Calculated properties

[PET-OMat, harmonic, on a structure that the potential relaxed and DFT didn't] BaCr2O5Pb (space group P2): edge ratio ν_high/ν_low of the lowest-lying vibrational band gap predicted by an ML potential (1 for a gapless spectrum) = 1, zero-point vibrational energy (ZPVE) from a machine-learning interatomic potential = 58.5 meV atom⁻¹, MLIP vibrational entropy S_vib at 298 K = 204.3 J/(mol K)
[PET-MAD, harmonic, on a structure that the potential relaxed and DFT didn't] Bi2MgPd (space group P-3m1): edge ratio ν_high/ν_low of the lowest-lying vibrational band gap predicted by an ML potential (1 for a gapless spectrum) = 1.4, zero-point vibrational energy (ZPVE) from a machine-learning interatomic potential = 20.0 meV atom⁻¹, MLIP vibrational entropy S_vib at 298 K = 182.8 J/(mol K)
[a learned potential, harmonic, on a structure that the potential relaxed and DFT didn't] O4PbZr (space group I41/a): edge ratio ν_high/ν_low of the lowest-lying vibrational band gap predicted by an ML potential (1 for a gapless spectrum) = 1, zero-point vibrational energy (ZPVE) from a machine-learning interatomic potential = 65.0 meV atom⁻¹, MLIP vibrational entropy S_vib at 298 K = 126.0 J/(mol K)
[PET-MAD, harmonic, on a structure that the potential relaxed and DFT didn't] Au2MgS2 (space group P41212): edge ratio ν_high/ν_low of the lowest-lying vibrational band gap predicted by an ML potential (1 for a gapless spectrum) = 1.16, zero-point vibrational energy (ZPVE) from a machine-learning interatomic potential = 35.3 meV atom⁻¹, MLIP vibrational entropy S_vib at 298 K = 187.0 J/(mol K)
[PET-OMat, harmonic, on a structure that the potential relaxed and DFT didn't] NaGaCr2O4 (space group R3m): edge ratio ν_high/ν_low of the lowest-lying vibrational band gap predicted by an ML potential (1 for a gapless spectrum) = 1, zero-point vibrational energy (ZPVE) from a machine-learning interatomic potential = 64.2 meV atom⁻¹, MLIP vibrational entropy S_vib at 298 K = 155.2 J/(mol K)
[PET-MAD, harmonic, on a structure that the potential relaxed and DFT didn't] AlInO4Sr (space group Pnma): edge ratio ν_high/ν_low of the lowest-lying vibrational band gap predicted by an ML potential (1 for a gapless spectrum) = 1.02, zero-point vibrational energy (ZPVE) from a machine-learning interatomic potential = 67.4 meV atom⁻¹, MLIP vibrational entropy S_vib at 298 K = 137.9 J/(mol K)
[PET-MAD, harmonic, on a structure that the potential relaxed and DFT didn't] Ge2P4Si (space group Pnma): edge ratio ν_high/ν_low of the lowest-lying vibrational band gap predicted by an ML potential (1 for a gapless spectrum) = 1.25, zero-point vibrational energy (ZPVE) from a machine-learning interatomic potential = 48.8 meV atom⁻¹, MLIP vibrational entropy S_vib at 298 K = 174.3 J/(mol K)
[a learned potential, harmonic, on a structure that the potential relaxed and DFT didn't] Au6Si3Y2 (space group P-62m): edge ratio ν_high/ν_low of the lowest-lying vibrational band gap predicted by an ML potential (1 for a gapless spectrum) = 1.4, zero-point vibrational energy (ZPVE) from a machine-learning interatomic potential = 28.9 meV atom⁻¹, MLIP vibrational entropy S_vib at 298 K = 430 J/(mol K)
[a learned potential, harmonic, on a structure that the potential relaxed and DFT didn't] F48Ge3MnS8 (space group C2/m): edge ratio ν_high/ν_low of the lowest-lying vibrational band gap predicted by an ML potential (1 for a gapless spectrum) = 1.1, zero-point vibrational energy (ZPVE) from a machine-learning interatomic potential = 67.7 meV atom⁻¹, MLIP vibrational entropy S_vib at 298 K = 1440 J/(mol K)
[PET-OMat, harmonic, on a structure that the potential relaxed and DFT didn't] CrRuTe3 (space group Pm): edge ratio ν_high/ν_low of the lowest-lying vibrational band gap predicted by an ML potential (1 for a gapless spectrum) = 1, zero-point vibrational energy (ZPVE) from a machine-learning interatomic potential = 26.2 meV atom⁻¹, MLIP vibrational entropy S_vib at 298 K = 187.0 J/(mol K)
[a learned potential, harmonic, on a structure that the potential relaxed and DFT didn't] In4S2Se3 (space group C2/m), element: In: edge ratio ν_high/ν_low of the lowest-lying vibrational band gap predicted by an ML potential (1 for a gapless spectrum) = 1.16, zero-point vibrational energy (ZPVE) from a machine-learning interatomic potential = 24.7 meV atom⁻¹, MLIP vibrational entropy S_vib at 298 K = 356.4 J/(mol K), In phonon band center (MLIP) = 102 cm^-1, one-dimensional root-mean-square displacement of indium at 298 K (MLIP) = 0.108 angstrom
[a learned potential, harmonic, on a structure that the potential relaxed and DFT didn't] Gd2O4Sr (space group Pnma): edge ratio ν_high/ν_low of the lowest-lying vibrational band gap predicted by an ML potential (1 for a gapless spectrum) = 1.1, zero-point vibrational energy (ZPVE) from a machine-learning interatomic potential = 49.3 meV atom⁻¹, MLIP vibrational entropy S_vib at 298 K = 175.7 J/(mol K)
[a learned potential, harmonic, on a structure that the potential relaxed and DFT didn't] Lu3AlO6 (space group R-3): edge ratio ν_high/ν_low of the lowest-lying vibrational band gap predicted by an ML potential (1 for a gapless spectrum) = 1.27, zero-point vibrational energy (ZPVE) from a machine-learning interatomic potential = 66.7 meV atom⁻¹, MLIP vibrational entropy S_vib at 298 K = 189 J/(mol K)
[PET-MAD, harmonic, on a structure that the potential relaxed and DFT didn't] Hf2Te5 (space group P21/m): edge ratio ν_high/ν_low of the lowest-lying vibrational band gap predicted by an ML potential (1 for a gapless spectrum) = 1.19, zero-point vibrational energy (ZPVE) from a machine-learning interatomic potential = 18.9 meV atom⁻¹, MLIP vibrational entropy S_vib at 298 K = 322.0 J/(mol K)
[PET-MAD, harmonic, on a structure that the potential relaxed and DFT didn't] As6Ge3S (space group C2/m): edge ratio ν_high/ν_low of the lowest-lying vibrational band gap predicted by an ML potential (1 for a gapless spectrum) = 1.05, zero-point vibrational energy (ZPVE) from a machine-learning interatomic potential = 31.9 meV atom⁻¹, MLIP vibrational entropy S_vib at 298 K = 352 J/(mol K)
[PET-OMat, harmonic, on a structure that the potential relaxed and DFT didn't] GeTi7 (space group P-6m2): edge ratio ν_high/ν_low of the lowest-lying vibrational band gap predicted by an ML potential (1 for a gapless spectrum) = 1, zero-point vibrational energy (ZPVE) from a machine-learning interatomic potential = 34.3 meV atom⁻¹, MLIP vibrational entropy S_vib at 298 K = 240.0 J/(mol K)
[a learned potential, harmonic, on a structure that the potential relaxed and DFT didn't] Fe2O5Ti (space group C2/c): edge ratio ν_high/ν_low of the lowest-lying vibrational band gap predicted by an ML potential (1 for a gapless spectrum) = 1, zero-point vibrational energy (ZPVE) from a machine-learning interatomic potential = 69.4 meV atom⁻¹, MLIP vibrational entropy S_vib at 298 K = 136.8 J/(mol K) [experimental value: Fe2O5Ti (pseudobrookite, Cmcm): standard entropy 156.48 J/(mol K) (298 K)]
[PET-MAD, harmonic, on a structure that the potential relaxed and DFT didn't] Bi2SnTe5 (space group P-3m1): edge ratio ν_high/ν_low of the lowest-lying vibrational band gap predicted by an ML potential (1 for a gapless spectrum) = 1, zero-point vibrational energy (ZPVE) from a machine-learning interatomic potential = 14.9 meV atom⁻¹, MLIP vibrational entropy S_vib at 298 K = 406.4 J/(mol K)
[a learned potential, harmonic, on a structure that the potential relaxed and DFT didn't] Ba2Nd7P6 (space group R-3m), element: Ba: edge ratio ν_high/ν_low of the lowest-lying vibrational band gap predicted by an ML potential (1 for a gapless spectrum) = 1.31, zero-point vibrational energy (ZPVE) from a machine-learning interatomic potential = 29.1 meV atom⁻¹, MLIP vibrational entropy S_vib at 298 K = 556 J/(mol K), Ba phonon band center (MLIP) = 56 cm^-1
[a learned potential, harmonic, on a structure that the potential relaxed and DFT didn't] Ga2O4Sn (space group Ama2): edge ratio ν_high/ν_low of the lowest-lying vibrational band gap predicted by an ML potential (1 for a gapless spectrum) = 1.09, zero-point vibrational energy (ZPVE) from a machine-learning interatomic potential = 65.5 meV atom⁻¹, MLIP vibrational entropy S_vib at 298 K = 156.1 J/(mol K)
[PET-MAD, harmonic, on a structure that the potential relaxed and DFT didn't] Sc3Se5 (space group P-1): edge ratio ν_high/ν_low of the lowest-lying vibrational band gap predicted by an ML potential (1 for a gapless spectrum) = 1, zero-point vibrational energy (ZPVE) from a machine-learning interatomic potential = 29.3 meV atom⁻¹, MLIP vibrational entropy S_vib at 298 K = 278.4 J/(mol K)
[a learned potential, harmonic, on a structure that the potential relaxed and DFT didn't] MgZnBe4N4 (space group P2/m), element: Zn: edge ratio ν_high/ν_low of the lowest-lying vibrational band gap predicted by an ML potential (1 for a gapless spectrum) = 1, zero-point vibrational energy (ZPVE) from a machine-learning interatomic potential = 100.7 meV atom⁻¹, MLIP vibrational entropy S_vib at 298 K = 103 J/(mol K), Zn phonon band center (MLIP) = 168 cm^-1, one-dimensional root-mean-square displacement of zinc at 298 K (MLIP) = 0.072 angstrom
[PET-MAD, harmonic, on a structure that the potential relaxed and DFT didn't] HfPZn (space group P3m1): edge ratio ν_high/ν_low of the lowest-lying vibrational band gap predicted by an ML potential (1 for a gapless spectrum) = 1.12, zero-point vibrational energy (ZPVE) from a machine-learning interatomic potential = 36.1 meV atom⁻¹, MLIP vibrational entropy S_vib at 298 K = 97.2 J/(mol K)
[a learned potential, harmonic, on a structure that the potential relaxed and DFT didn't] AgInTe4Zn2 (space group I-42m): edge ratio ν_high/ν_low of the lowest-lying vibrational band gap predicted by an ML potential (1 for a gapless spectrum) = 1.08, zero-point vibrational energy (ZPVE) from a machine-learning interatomic potential = 21.9 meV atom⁻¹, MLIP vibrational entropy S_vib at 298 K = 348.8 J/(mol K)